With r2SCAN+D3(BJ)-ATM+SOC, we obtain for Ti4ZnAlN2 (P-6m2) an energy of formation of -1.2 eV/atom.
With r2SCAN meta-GGA, we obtain for trigonal Na5Al(PO4)2F2 (P-3) a volume of 12 Å³/atom.
Calculations on triclinic Mg4TiSnO8 (P-1) (-1.5% biaxial strain in the (001) plane) with PET-OMat-S (machine-learned potential) yield an energy relative to the unstrained cell of 4.321 meV/atom and a mean in-plane stress, positive in tension of -3.795 GPa.
With DFT (PBEsol), we obtain for a B-for-O substitution in pyrite-type MgO2 (6.25% B) a net spin moment of the cell of 1 μB and a largest spin moment on one atom of 0.105 μB.
Calculations on monoclinic CdPt2Si2 (C2/m) with r2SCAN meta-GGA yield a mean distance from the Cd site to its 18 nearest neighbours of 3.259 Å.
Calculations on orthorhombic Sr2Ga3Si (Fmmm) with r2SCAN meta-GGA yield an electrons per atom (filled shells, Ga 4s) of 1.1, a band centre from the Fermi level (filled shells, Ga 4s) of -6.97 eV, an electrons per atom (filled shells, Ga 4p) of 2.7, a band centre from the Fermi level (filled shells, Ga 4p) of -2.54 eV, an electrons per atom (filled shells, Si 3p) of 3.3 and a band centre from the Fermi level (filled shells, Si 3p) of -2.75 eV.
Calculations on monoclinic Ti2Mo6Al (C2/m) with r2SCAN meta-GGA yield a mean interband ε2 from 800 to 2500 nm of 70.
Calculations on Rb5Cl4I (C2/m) with PET-OMat-S (machine-learned potential) yield an energy of formation of -2.0 eV/atom.
Calculations on monoclinic CsRbTl2Hg2S4 (P2) with HSE06 hybrid DFT yield a volume of 39 Å³/atom.
With r2SCAN meta-GGA, we obtain for CaZnSSe (P-4m2) a lowest optical phonon at the zone centre (negative if imaginary) of 10.04 cm⁻¹, a mean electronic relative permittivity of 4.730, a long-wavelength refractive index (mean over directions) of 2.175 and a birefringence (extraordinary less ordinary index) of -0.033.
Calculations on tetragonal CdIn (P4/mmm) with r2SCAN+rVV10 yield a spin polarisation of the current, negative for the minority spin of 0.00 %, a root-mean-square Fermi velocity of 16.07 10⁵ m/s, a lowest plasma frequency of any direction of 9.83 eV, a resistivity times mean free path of 7.3 10⁻¹⁶ Ω m², a resistivity times mean free path, along the best axis of 6.8 10⁻¹⁶ Ω m² and a resistivity times mean free path, along the worst axis of 8.5 10⁻¹⁶ Ω m².
With r2SCAN meta-GGA, we obtain for CuPdSe4 (P2/c) a reflectance (450 nm) of 49 %, a reflectance (550 nm) of 47 %, a reflectance (633 nm) of 48 % and a reflectance (650 nm) of 48 %.
With HSE06 hybrid DFT, we obtain for tetragonal CdZnGe2As4 (I-4) a calculated band gap of 0.7 eV.
With r2SCAN with HSE06 band edges, we obtain for a Zr-for-Sc substitution in triclinic SrSc2(SeO3)4 (P-1) (site 1e at 0.5 0.5 0, in the growth that favours it most) (remark: further charges may be stable) a formation energy with Fermi level in mid gap of 0.98 eV.
Calculations on rhombohedral BaCu2Al (R-3m) with MS2 yield a density of states within about 0.2 eV of the Fermi level of 0.536 states/eV per atom and a mean Fermi velocity of 5.581 10⁵ m/s.
Calculations on the tetragonal LaMnSiN(100) surface (P4/nmm) (outermost layer LaMnSiN, subsurface LaMnSiN) with r2SCAN meta-GGA yield an outer atoms move out from slab middle (La) of -0.16 Å, an outer atoms move out from slab middle (Mn) of 0.06 Å, an outer atoms move out from slab middle (Si) of 0.13 Å and an outer atoms move out from slab middle (N) of -0.30 Å.
Calculations on tetragonal K2SbF6 (P42/mnm) with r2SCAN meta-GGA yield a net moment of 0.0 μB/atom.
With WC, we obtain for rhombohedral Ag3Pd3Sn2 (R3m) (+2.25% shear strain between [0001] and [1-100]) a density of states within about 0.2 eV of the Fermi level of 0.329 states/eV per atom, an energy relative to the unstrained cell of 0.763 meV/atom and a shear stress of 0.655 GPa.
With r2SCAN+rVV10, we obtain for monoclinic KAgHfTe3 (P21/m) an energy of formation of -0.9 eV/atom.
With r2SCAN meta-GGA, we obtain for monoclinic Mn4NiPd5 (C2/m) a states at the Fermi level per eV per atom of its element (Mn 3d) of 0.17, a states at the Fermi level per eV per atom of its element (Ni 3d) of 0.78 and a states at the Fermi level per eV per atom of its element (Pd 4d) of 0.20.
With r2SCAN+U shifted to the HSE06 gap, we obtain for monoclinic CaMn3(P2O7)2 (P21/c) an onset of direct absorption at 1 per μm of 6.09 eV, a calculated onset above band gap of 0.82 eV, an onset of direct absorption at 10 per μm of 7.88 eV, a direct absorption at 589 nm of 0.00 per μm and an efficiency of an ideal solar cell 0.5 μm thick by direct absorption of 0.0 %.
With r2SCAN+rVV10 with HSE06 band edges, we obtain for a vacant Al site in rhombohedral CdAlSbTe (R3m) (remark: further charges may be stable) an emission width at 300 K (hole capture at charge -3) of 0.22 eV.
Calculations on AgC12N2H8Cl (C2) with r2SCAN+rVV10 shifted to the HSE06 gap yield a refractive index at 589 nm (at 44° from c) of 1.64, a refractive index at 589 nm (along b) of 2.10 and a refractive index at 589 nm (at 25° from a) of 2.34.
With r2SCAN meta-GGA, we obtain for orthorhombic CaZn2AlSi (Imm2) a plasma energy (a) of 5.7 eV, a plasma energy (b) of 5.5 eV and a plasma energy (c) of 2.9 eV.